Calculated properties

monoclinic Cu2MoO5 (C2/m, No. 12) by r²SCANh → formation energy -1.4 eV/atom
rhombohedral Rb4KCuSb2 (R-3m, No. 166) by r²SCAN+rVV10 → theoretical lowest direct energy gap with spin–orbit effects 1.15 eV
vulcanite CuTe (Pmmn, No. 59) by PBEsol + spin-orbit coupling → ħω_ph at 50% of cumulative ρ(77 K) 5.5 meV
monoclinic CsSeS2 (C2/c, No. 15) by r²SCAN+rVV10 → V/N 36 Å^3/atom
tetragonal Pd5TlSb (P4/mmm, No. 123) by Eliashberg theory (on r²SCAN's linear response, with PBEsol's spin-orbit correction) → electronic heat capacity coefficient calculated with r2SCAN, after any correction for spin-orbit interaction 3.31 mJ/(mol K²), anisotropic Migdal–Eliashberg critical temperature Tc (r²SCAN, SOC-corrected where applicable) 0.0 K, dimensionless e-ph coupling constant 0.15, isotropic Eliashberg Tc (r2SCAN, SOC-corrected where applicable) 0.0 K, product λ⟨ω²⟩ of EPC constant and mean square phonon frequency in r2SCAN, with any SOC correction 24 meV², logarithmic average phonon frequency ω_log 10.1 meV
triclinic YGe3N3 (P1, No. 1) by DFT (r2SCAN) → V/N 16 Å^3/atom
orthorhombic ZrRhP (Pnma, No. 62) by DFT (r2SCAN) → DOS within ~0.4 eV of EF 0.231 states/eV per atom
cubic Bi3Al5O12 (Ia-3d, No. 230), substitutional Pb impurity at the Bi site by DD-RSH-CAM (remark: further charges may be stable) → (+/−) transition level above the valence band 1.62 eV, (+/−) transition level below the conduction band 3.57 eV
Ir(111) on Sb2O3(100) (valentinite structure) by r²SCAN+rVV10 → metal–substrate distance 2.40 Å
orthorhombic La2Rh3Al5 (Ibam, No. 72) by DFT (r2SCAN) → N(EF) 0.54 per eV per atom
tetragonal MnAl2 (P4/mmm, No. 123) by r²SCAN+SOC → DOS within ~0.4 eV of EF 0.483 states/eV per atom, highest spin moment of any atom 2.269 μ_B, largest magnitude of the atomic orbital moment μL 0.005 μ_B
Bi2SiO5(100) [Cmc21]/PtP2(110) [Pa-3] by r²SCAN+rVV10 → work of interfacial separation 1.91 J m-2, minimum atom–atom distance between film and substrate 1.54 Å
monoclinic Ba3RhGa3 (C2/m, No. 12) by DFT (r2SCAN) → B0 26 GPa
monoclinic ThTi2O6 (C2/c, No. 15), electrons in the conduction band by r²SCAN + spin-orbit coupling (remark: The electrons are so heavy that they may hop rather than move in bands, which the calculation assumes) → thermopower at 600 K for a doping level of 1e+18 cm⁻³ -821 μV/K, thermopower at 600 K for a doping level of 1e+19 cm⁻³ -623 μV/K, thermopower at 600 K for a doping level of 1e+20 cm⁻³ -425 μV/K, thermopower at 600 K for a doping level of 1e+21 cm⁻³ -229 μV/K
tetragonal Ba8Sb4OF2 (I4/mmm, No. 139) by r²SCAN+rVV10 → E(VB) − E(VB−1) 0.00 eV
monoclinic CaMg3Zn (P21/m, No. 11), (010)-oriented surface, 8.5 Å thick film by DFT-PBEsol → E_vac − EF 3.4 eV
monoclinic C7H7CuINO2 (P21/c, No. 14) by r²SCAN+rVV10 shifted to the HSE06 gap → long-wavelength limit of the optical refractive index n∞ 1.91, high-frequency dielectric constant 3.63, real part of the complex refractive index at 589 nm 2.02, birefringence in the long-wavelength limit 0.171, Δn at 589 nm 0.229, photon energy hν at the 1 per micron onset of direct absorption 2.03 eV
HfZr2Ir2PdAl3 (Amm2) by DFT (r2SCAN) → perceptual lightness L* 79, a* -3, b* coordinate in CIELAB colour space 2, chroma (C*ab) 3
triclinic NaTc2Br8 (P-1, No. 2) by r²SCAN+rVV10 → E_above_hull 41 meV per atom, cohesive energy per atom 3.13 eV/atom, crystal density 4.62 g cm⁻³
CuS2 (R-3m), (10-10) surface, 8.4 Å film by DFT (r2SCAN) (remark: doubtful: the cells may differ in a second way, such as a distortion that only some of them made, so their differences needn't come from the stated change) → E_vac − EF 5.5 eV
C14H14N8NiO2 (P21/c) by r²SCAN+rVV10 → electron effective mass along b 7.2 m₀, me* along c 16 m₀, electron effective mass perpendicular to the bc plane 21 m₀
tetragonal BaLa2Mn2O7 (I4/mmm, No. 139) by r²SCAN+U → reflectivity at 450 nm 9 %, reflectivity at 550 nm 9 %, reflectivity at 633 nm 15 %, reflectivity at 650 nm 16 %
monoclinic RbRaVS4 (P21/m, No. 11) by r²SCAN+rVV10 → mean Bader effective charge QB of Rb 0.84 e, mean Bader effective charge QB of Ra 1.53 e, mean Bader effective charge QB of V 1.60 e, mean Bader effective charge QB of S -0.99 e
Hf2AuP (R-3m) by DFT (r2SCAN) → C_abs/V of a small sphere in water (400–700 nm) 16 μm²/μm³, C_abs/V of a small sphere in water (700–1350 nm) 4.1 μm²/μm³